{"compound": "HfVO4", "space_group": "C2/m", "method": "r2SCAN+DMFT at 600 K", "share of the density of states projected onto magnetic ions at the poorer gap edge in dynamical mean-field theory (0 if there is no gap or a wide band sets it) [%]": 82}
{"compound": "TiNb3N4", "space_group": "No. 221", "method": "PBEsol+DMFT at 600 K with a fixed double counting", "share of the density of states projected onto magnetic ions at the poorer gap edge in dynamical mean-field theory (0 if there is no gap or a wide band sets it) [%]": 0.00}
{"compound": "Zr3TiMnRuO", "space_group": "No. 216", "system": "double counting: fixed, bands: pbesol, kelvin: 600", "method": "PBEsol+DMFT at 600 K with a fixed double counting", "share of the density of states projected onto magnetic ions at the poorer gap edge in dynamical mean-field theory (0 if there is no gap or a wide band sets it) [%]": 0.00}
{"compound": "CsMo6Te7", "space_group": "No. 148", "method": "r2SCAN+DMFT at 600 K with a fixed double counting", "share of the density of states projected onto magnetic ions at the poorer gap edge in dynamical mean-field theory (0 if there is no gap or a wide band sets it) [%]": 0.00}
{"compound": "ScTi3Co3Pd9", "space_group": "No. 166", "system": "double counting: fixed, bands: pbesol, kelvin: 600", "method": "PBEsol+DMFT at 600 K with a fixed double counting", "share of the density of states projected onto magnetic ions at the poorer gap edge in dynamical mean-field theory (0 if there is no gap or a wide band sets it) [%]": 0.00}
{"compound": "monoclinic V2O3", "system": "double counting: following, kelvin: 600", "method": "r2SCAN+DMFT at 600 K", "share of the density of states projected onto magnetic ions at the poorer gap edge in dynamical mean-field theory (0 if there is no gap or a wide band sets it) [%]": 0.00}
{"compound": "BaCoN", "space_group": "No. 62", "system": "double counting: following, bands: pbesol, kelvin: 600", "method": "PBEsol+DMFT at 600 K", "share of the density of states projected onto magnetic ions at the poorer gap edge in dynamical mean-field theory (0 if there is no gap or a wide band sets it) [%]": 0.00}
{"compound": "Mn2Al5", "space_group": "P63/mmc", "system": "double counting: fixed, bands: r2scan, kelvin: 600", "method": "r2SCAN+DMFT at 600 K with a fixed double counting", "share of the density of states projected onto magnetic ions at the poorer gap edge in dynamical mean-field theory (0 if there is no gap or a wide band sets it) [%]": 0.00}
{"compound": "HfZrTi2Mn8", "space_group": "No. 160", "system": "double counting: fixed, bands: r2scan, kelvin: 600", "method": "r2SCAN+DMFT at 600 K with a fixed double counting", "share of the density of states projected onto magnetic ions at the poorer gap edge in dynamical mean-field theory (0 if there is no gap or a wide band sets it) [%]": 0.00}
{"compound": "Mn2TiSn", "space_group": "No. 225", "system": "double counting: fixed, bands: r2scan, kelvin: 600", "method": "r2SCAN+DMFT at 600 K with a fixed double counting", "share of the density of states projected onto magnetic ions at the poorer gap edge in dynamical mean-field theory (0 if there is no gap or a wide band sets it) [%]": 0.00}
{"compound": "Y2FeIr3", "space_group": "No. 194", "system": "double counting: fixed, kelvin: 600", "method": "r2SCAN+DMFT at 600 K with a fixed double counting", "share of the density of states projected onto magnetic ions at the poorer gap edge in dynamical mean-field theory (0 if there is no gap or a wide band sets it) [%]": 0.00}
{"compound": "HfTiMn3Si", "space_group": "No. 186", "system": "double counting: fixed, bands: pbesol, kelvin: 600", "method": "PBEsol+DMFT at 600 K with a fixed double counting", "share of the density of states projected onto magnetic ions at the poorer gap edge in dynamical mean-field theory (0 if there is no gap or a wide band sets it) [%]": 0.00}
{"compound": "HfV(BO3)2", "space_group": "No. 148", "system": "double counting: following, bands: r2scan, kelvin: 600", "method": "r2SCAN+DMFT at 600 K", "share of the density of states projected onto magnetic ions at the poorer gap edge in dynamical mean-field theory (0 if there is no gap or a wide band sets it) [%]": 4}
{"compound": "Ta4CrSi3", "space_group": "No. 140", "system": "double counting: fixed, bands: r2scan, kelvin: 600", "method": "r2SCAN+DMFT at 600 K with a fixed double counting", "share of the density of states projected onto magnetic ions at the poorer gap edge in dynamical mean-field theory (0 if there is no gap or a wide band sets it) [%]": 0.00}
{"compound": "Y5Mo2O12", "space_group": "C2/m", "method": "r2SCAN+DMFT at 600 K", "share of the density of states projected onto magnetic ions at the poorer gap edge in dynamical mean-field theory (0 if there is no gap or a wide band sets it) [%]": 0.00}
{"compound": "WMn2Al2Si4", "space_group": "I4/mmm", "system": "double counting: fixed, bands: pbesol, kelvin: 600", "method": "PBEsol+DMFT at 600 K with a fixed double counting", "share of the density of states projected onto magnetic ions at the poorer gap edge in dynamical mean-field theory (0 if there is no gap or a wide band sets it) [%]": 0.00}
{"compound": "La4Fe5Ru", "space_group": "No. 12", "system": "double counting: fixed, bands: r2scan, kelvin: 600", "method": "r2SCAN+DMFT at 600 K with a fixed double counting", "share of the density of states projected onto magnetic ions at the poorer gap edge in dynamical mean-field theory (0 if there is no gap or a wide band sets it) [%]": 0.00}
{"compound": "ZrTi2S", "space_group": "No. 63", "method": "PBEsol+DMFT at 600 K with a fixed double counting", "share of the density of states projected onto magnetic ions at the poorer gap edge in dynamical mean-field theory (0 if there is no gap or a wide band sets it) [%]": 0.00}
{"compound": "Heusler Ni2MnSn", "method": "PBEsol+DMFT at 600 K with a fixed double counting", "share of the density of states projected onto magnetic ions at the poorer gap edge in dynamical mean-field theory (0 if there is no gap or a wide band sets it) [%]": 0.00}
{"compound": "NbMoMnB2", "space_group": "P4/mbm", "system": "j: 0.71, double counting: fixed, kelvin: 600", "method": "PBEsol+DMFT at 600 K with J = 0.71 eV and a fixed double counting", "share of the density of states projected onto magnetic ions at the poorer gap edge in dynamical mean-field theory (0 if there is no gap or a wide band sets it) [%]": 0.00}
{"compound": "HfTiN", "space_group": "Cmmm", "method": "PBEsol+DMFT at 600 K", "share of the density of states projected onto magnetic ions at the poorer gap edge in dynamical mean-field theory (0 if there is no gap or a wide band sets it) [%]": 0.00}
{"compound": "V11MnGa6N6", "space_group": "No. 157", "system": "double counting: fixed, bands: r2scan, kelvin: 600", "method": "r2SCAN+DMFT at 600 K with a fixed double counting", "share of the density of states projected onto magnetic ions at the poorer gap edge in dynamical mean-field theory (0 if there is no gap or a wide band sets it) [%]": 0.00}
{"compound": "Mn6Cu3Ga", "space_group": "P4mm", "system": "double counting: fixed, kelvin: 600", "method": "r2SCAN+DMFT at 600 K with a fixed double counting", "share of the density of states projected onto magnetic ions at the poorer gap edge in dynamical mean-field theory (0 if there is no gap or a wide band sets it) [%]": 0.00}
{"compound": "B20 MnSi", "system": "double counting: fixed, bands: r2scan, kelvin: 600", "method": "r2SCAN+DMFT at 600 K with a fixed double counting", "share of the density of states projected onto magnetic ions at the poorer gap edge in dynamical mean-field theory (0 if there is no gap or a wide band sets it) [%]": 0.00}